Calculations on SrTiO3 [R-3c] with r2SCAN shifted to the HSE06 gap yield an E_onset (direct absorption, α = 1/μm) of 3.73 eV, a theoretical energy difference ΔE (absorption onset minus band gap) of 0.32 eV, an E_onset (direct absorption, α = 10/μm) of 4.05 eV, an optical absorption coefficient for vertical transitions at a wavelength of 589 nm of 0.00 per μm and an ideal solar cell efficiency for a 0.5 μm thick absorber with direct absorption only of 0.5 %.

With r2SCAN+U shifted to the HSE06 gap, we obtain for RbLa2CoO5 [P4/mbm] an E_onset (direct absorption, α = 1/μm) of 3.26 eV, a theoretical energy difference ΔE (absorption onset minus band gap) of 0.10 eV, an E_onset (direct absorption, α = 10/μm) of 3.40 eV, an optical absorption coefficient for vertical transitions at a wavelength of 589 nm of 0.00 per μm and an ideal solar cell efficiency for a 0.5 μm thick absorber with direct absorption only of 2.5 %.

Calculations on NaLiZn2Br6 [C2/c] with r2SCAN+rVV10 shifted to the HSE06 gap yield an E_onset (direct absorption, α = 1/μm) of 4.59 eV, a theoretical energy difference ΔE (absorption onset minus band gap) of 0.12 eV, an E_onset (direct absorption, α = 10/μm) of 5.45 eV, an optical absorption coefficient for vertical transitions at a wavelength of 589 nm of 0.00 per μm and an ideal solar cell efficiency for a 0.5 μm thick absorber with direct absorption only of 0.0 %.

Calculations on InCrF6 [R-3] with r2SCAN+U shifted to the HSE06 gap yield an E_onset (direct absorption, α = 1/μm) of 5.47 eV, a theoretical energy difference ΔE (absorption onset minus band gap) of 0.29 eV, an E_onset (direct absorption, α = 10/μm) of 7.93 eV, an optical absorption coefficient for vertical transitions at a wavelength of 589 nm of 0.00 per μm and an ideal solar cell efficiency for a 0.5 μm thick absorber with direct absorption only of 0.0 %.

With r2SCAN+rVV10 shifted to the HSE06 gap, we obtain for Ca5SnBr12 [C2/m] an E_onset (direct absorption, α = 1/μm) of 4.16 eV, a theoretical energy difference ΔE (absorption onset minus band gap) of 0.01 eV, an E_onset (direct absorption, α = 10/μm) of 4.55 eV, an optical absorption coefficient for vertical transitions at a wavelength of 589 nm of 0.00 per μm and an ideal solar cell efficiency for a 0.5 μm thick absorber with direct absorption only of 0.0 %.

With r2SCAN+rVV10 shifted to the HSE06 gap, we obtain for RbPbPrBr6 [P-31c] (remark: 4f levels left out) an E_onset (direct absorption, α = 1/μm) of 4.94 eV, a theoretical energy difference ΔE (absorption onset minus band gap) of 0.01 eV, an E_onset (direct absorption, α = 10/μm) of 4.94 eV, an optical absorption coefficient for vertical transitions at a wavelength of 589 nm of 0.00 per μm and an ideal solar cell efficiency for a 0.5 μm thick absorber with direct absorption only of 0.0 %.

With r2SCAN+rVV10 shifted to the HSE06 gap, we obtain for KTbHgBr6 [P-31c] (remark: 4f levels left out) an E_onset (direct absorption, α = 1/μm) of 3.51 eV, a theoretical energy difference ΔE (absorption onset minus band gap) of 0.05 eV, an E_onset (direct absorption, α = 10/μm) of 4.06 eV, an optical absorption coefficient for vertical transitions at a wavelength of 589 nm of 0.00 per μm and an ideal solar cell efficiency for a 0.5 μm thick absorber with direct absorption only of 1.2 %.

With r2SCAN+U shifted to the HSE06 gap, we obtain for MgMn2(PO4)2F2 [P-1] an E_onset (direct absorption, α = 1/μm) of 3.44 eV, a theoretical energy difference ΔE (absorption onset minus band gap) of 0.12 eV, an E_onset (direct absorption, α = 10/μm) of 3.90 eV, an optical absorption coefficient for vertical transitions at a wavelength of 589 nm of 0.00 per μm and an ideal solar cell efficiency for a 0.5 μm thick absorber with direct absorption only of 1.2 %.

Calculations on C8H8Ag2N6O11Zn [P-1] with r2SCAN+rVV10 shifted to the HSE06 gap yield an E_onset (direct absorption, α = 1/μm) of 4.10 eV, a theoretical energy difference ΔE (absorption onset minus band gap) of 0.30 eV, an E_onset (direct absorption, α = 10/μm) of 5.25 eV, an optical absorption coefficient for vertical transitions at a wavelength of 589 nm of 0.00 per μm and an ideal solar cell efficiency for a 0.5 μm thick absorber with direct absorption only of 0.0 %.

With r2SCAN+rVV10 shifted to the HSE06 gap, we obtain for C14H18F2N6O6 [P-1] an E_onset (direct absorption, α = 1/μm) of 4.61 eV, a theoretical energy difference ΔE (absorption onset minus band gap) of 0.03 eV, an E_onset (direct absorption, α = 10/μm) of 4.62 eV, an optical absorption coefficient for vertical transitions at a wavelength of 589 nm of 0.00 per μm and an ideal solar cell efficiency for a 0.5 μm thick absorber with direct absorption only of 0.0 %.

Calculations on TlThF5 [P21/c] with r2SCAN shifted to the HSE06 gap yield an E_onset (direct absorption, α = 1/μm) of 5.91 eV, a theoretical energy difference ΔE (absorption onset minus band gap) of 0.03 eV, an E_onset (direct absorption, α = 10/μm) of 5.92 eV, an optical absorption coefficient for vertical transitions at a wavelength of 589 nm of 0.00 per μm and an ideal solar cell efficiency for a 0.5 μm thick absorber with direct absorption only of 0.0 %.

With r2SCAN+rVV10 shifted to the HSE06 gap, we obtain for LiHI [Immm] an E_onset (direct absorption, α = 1/μm) of 5.87 eV, a theoretical energy difference ΔE (absorption onset minus band gap) of 0.25 eV, an E_onset (direct absorption, α = 10/μm) of 6.48 eV, an optical absorption coefficient for vertical transitions at a wavelength of 589 nm of 0.00 per μm and an ideal solar cell efficiency for a 0.5 μm thick absorber with direct absorption only of 0.0 %.